Sc4S3 (R-3m) (spin-orbit: if heavy) was studied in anisotropic Eliashberg theory in r2SCAN, where its superconducting temperature by anisotropic Eliashberg theory in r2SCAN, with any correction for spin-orbit coupling equals 0.2 K.
Within anisotropic Eliashberg theory in r2SCAN, Zr3N2 (R-3c) is found to have a superconducting temperature by anisotropic Eliashberg theory in r2SCAN, with any correction for spin-orbit coupling of 0.3 K.